compound & symmetry & method & remark & result \\
\hline
monoclinic Nb4 O15 Rb5 V1 & Pm, monoclinic & r²SCAN+rVV10 & - & total spin moment per formula unit 0.00 μB \\
monoclinic B2 Ba1 Cu1 O5 & C2, monoclinic & SCAN & - & net magnetic moment 1.00 μB per formula unit \\
CaCdVO4 & Cm & PBEsol & another spin order may be lower & total magnetic moment per formula unit 1.00 μB \\
Fe3Co4Si2 & P-3m1 & r2SCAN & another spin order may be lower & net moment per formula unit 13.36 μB \\
hexagonal Co3 Nb1 & P6_3mc, hexagonal & PBEsol & - & net moment 1.81 μB per formula unit \\
CoNiAgCu & Pmm2 & HSE06 & another spin order may be lower & magnetic moment per formula unit 3.03 μB \\
monoclinic B2 Ca1 O4 & P2_1/c, monoclinic & r²SCAN+U & - & net magnetic moment 0.00 μB/formula unit \\
rhombohedral C1 S1 Y2 & R-3m, rhombohedral & r2SCAN & - & total magnetic moment 0.00 μB per formula unit \\
Ti4V3 & P21/m & r2SCAN & - & net moment per formula unit 0.00 μB \\
orthorhombic Cr3 O12 Sr4 Zr1 & Cmmm, orthorhombic & PBE+U & another spin order may be lower & magnetic moment per formula unit 6.2 μB \\
monoclinic Mg16 N24 Sb7 Tc1 & Pm, monoclinic & r²SCANh & the magnetic order is undecided & net moment 2.00 μB/formula unit \\
tetragonal Br5 Pt1 Rb2 & I4/mmm, tetragonal & HSEsol & - & net magnetic moment per formula unit 0.00 μB \\